First-principles data

With vdW-DF2, we obtain for rhombohedral MgSiN₂ (magnesium silicon nitride) (R3̄m, no. 166) a unit cell volume (hexagonal axes, Z = 3) of 170.0 Å³.
With HSE06, we obtain for orthorhombic Fe₃CoNi (Cmcm, no. 63) (remark: doubtful: it relaxed to a cell whose proportions differ from the given one's by over 8%) a unit cell volume of 240.9 Å³ and a number of formula units Z of 4.
With r²SCAN, we obtain for tetragonal Cu₂CdHfTe₄ (P4̄2m, no. 111) a unit cell volume (8 atoms) of 241.1 Å³.
With LDA, we obtain for orthorhombic SiS (silicon(II) sulfide) (Imma, no. 74) a unit cell volume (Z = 4) of 182.3 Å³ and a volume per atom of 22.79 Å³.
With r2SCAN-L, we obtain for cubic Hf₃GeO₈ (P4̄3m, no. 215) a unit cell volume of 127.2 Å³ and a number of formula units Z of 1.
Calculations on trigonal SrMgCo₂Si₂ (P3̄m1, no. 164) with r²SCAN yield a unit cell volume (6 atoms) of 103.5 Å³.
Calculations on GdFe6Al6 (Immm) with PBE+U yield a unit cell volume of 368.7 Å³ and a number of formula units Z of 2.
With r²SCAN, we obtain for α-quartz germanium oxide (P3₁21, no. 152) a unit cell volume of 122.5 Å³ and a number of atoms in the cell of 9.
Calculations on YSc2In2N5 (I4mm) with r²SCAN yield a unit cell volume of 253.3 Å³, a number of atoms in the cell of 20 and a volume per atom of 12.67 Å³.
With SevenNet-0 (machine-learned potential), we obtain for orthorhombic Al₂TaNbO₈ (Immm, no. 71) a unit cell volume of 255.2 Å³ and a number of atoms in the cell of 24.
Calculations on trigonal PtAu₂ (P3̄m1, no. 164) with GGA-PBEsol yield a unit cell volume of 48.79 Å³ and a number of formula units Z of 1.
Calculations on TlTaF6 (R-3m) with GGA-PBE yield a unit cell volume (hexagonal axes) of 454.3 Å³, a number of formula units Z of 3 and a volume per atom of 18.93 Å³.
Calculations on rhombohedral Sn₂GeSi (R3m, no. 160) with GGA-PBEsol yield a unit cell volume (hexagonal axes) of 333.6 Å³ and a number of formula units Z of 3.
With EAM (force field), we obtain for WMo2 (I4/mmm) a unit cell volume of 94.80 Å³ and a number of atoms in the cell of 6.
With r²SCAN, we obtain for hexagonal CsTh₆Al₇Ge₂Si₉ (P6̄m2, no. 187) a unit cell volume (25 atoms) of 560.0 Å³.
With N12, we obtain for rhombohedral RbK₂LaBr₆ (R3, no. 146) a unit cell volume (hexagonal axes, 30 atoms) of 1268 Å³ and a volume per atom of 42.28 Å³.
Calculations on trigonal Sn₂Re₂STe₇ (P3m1, no. 156) with rVV10 yield a unit cell volume of 351.3 Å³ and a number of atoms in the cell of 12.
With r²SCAN, we obtain for orthorhombic Ge₂PbC₂ (Ima2, no. 46) a unit cell volume of 350.4 Å³ and a number of atoms in the cell of 20.
Calculations on monoclinic HfZr₅P₂As₂ (Cm, no. 8) with HISS yield a unit cell volume of 395.4 Å³ and a number of formula units Z of 2.
With GGA-PBEsol, we obtain for cubic Fe₁₂Mn₃Ni (Pm3̄m, no. 221) a unit cell volume (Z = 1) of 172.6 Å³.
With BEEF-vdW, we obtain for orthorhombic SrYAgSe₃ (Cmcm, no. 63) a unit cell volume (Z = 4) of 638.1 Å³.
With GGA-PBEsol, we obtain for alpha-elemental boron (R3̄m, no. 166) a unit cell volume (hexagonal axes, 36 atoms) of 257.6 Å³ and a volume per atom of 7.154 Å³.
Calculations on MoSeTe (P-3m1) with rev-vdW-DF2 yield a unit cell volume (6 atoms) of 137.2 Å³.
With r²SCAN, we obtain for tetragonal BaCu₂V₂O₈ (I4̄2d, no. 122) a unit cell volume of 1332 Å³ and a number of formula units Z of 8.
Calculations on triclinic P₄TeS₄ (P1, no. 1) with r2SCAN+D4 yield a unit cell volume (9 atoms) of 244.2 Å³ and a volume per atom of 27.13 Å³.
With BEEF-vdW, we obtain for Ru2RhPt (P4mm) a unit cell volume (Z = 1) of 57.93 Å³ and a volume per atom of 14.48 Å³.
With GGA-PBE, we obtain for wurtzite cuprous iodide a unit cell volume (Z = 2) of 112.5 Å³.
Calculations on LaIr2B2 (I4/mmm) with r²SCAN yield a unit cell volume of 156.4 Å³, a number of atoms in the cell of 10 and a volume per atom of 15.64 Å³.
Calculations on rhombohedral MgSiO₃ (magnesium metasilicate) (R3̄c, no. 167) with PET-MAD-S 1.6 (machine-learned potential) yield a unit cell volume (hexagonal axes, 30 atoms) of 314.3 Å³.
With HSE06, we obtain for monoclinic Li₂TlRhO₄ (P2/m, no. 10) a unit cell volume (8 atoms) of 84.50 Å³.
Calculations on rhombohedral Ti₃WC₄ (R3̄m, no. 166) with SevenNet-0 (machine-learned potential) yield a unit cell volume (hexagonal axes) of 246.1 Å³, a number of formula units Z of 3 and a volume per atom of 10.26 Å³.
With GGA-PBE, we obtain for VMoN2 (P-6m2) a unit cell volume (8 atoms) of 75.51 Å³ and a volume per atom of 9.438 Å³.